Simulation summary

| formula | space group | functional | linear dichroism of the Be K edge [Mb] | depth of the Be K edge's first peak under the conduction band by the Bethe-Salpeter equation [eV] |
|---|---|---|---|---|
| BeSrF4 | P2_1/c | BSE on r2SCAN | 5.52 | 1.0 |